First-principles data

compound & symmetry & method & result \\
\hline
HfSe$_{4}$Zr & C2/m & optB88-vdW & cell volume V 311.3 Å³; number of atoms in the cell 12; volume per atom 25.94 Å³ \\
InSSe & Cm & BEEF-vdW & cell volume V (12 atoms) 323.0 Å³ \\
BBeTi & P6$_{3}$/mmc & DFT-r2SCAN & cell volume V 58.02 Å³; number of atoms in the cell 6 \\
CdGeO$_{6}$SiZn & R3 & DFT-r2SCAN & cell volume V (hexagonal axes, 30 atoms) 306.3 Å³; volume per atom 10.21 Å³ \\